Computed values

r2SCAN+U+rVV10 predicts that sodium silver manganese iodide (NaAgMnI$_4$) in I-4 has a zz component of the Na electric-field-gradient tensor in its principal axis system of 0.35 ×10²¹ V/m², a η$_Q$(Na) of 0.00, a magnitude of C$_Q$(Na) of 0.880 MHz, a position of the highest-frequency peak in the sodium NQR spectrum of 0.440 MHz, a zz component of the Ag electric-field-gradient tensor in its principal axis system of 2.55 ×10²¹ V/m² and a η$_Q$(Ag) of 0.00.
r2SCAN+rVV10 shifted to the HSE06 gap gives C$_8$H$_{12}$IN$_3$ in P-1 a refractive index at 589 nm for light polarized at 29° to b of 1.67, a refractive index n for 589 nm light polarised at 25° to the c axis of 1.73 and a real part of the refractive index at 589 nm with the electric field 47° off the a axis of 1.78.